First-principles data

1. Ta3Ru3Ga2 (R3m): PBEsol volume of the unit cell (hexagonal axes) 361.0 Å³, number of formula units Z 3, volume per atom 15.04 Å³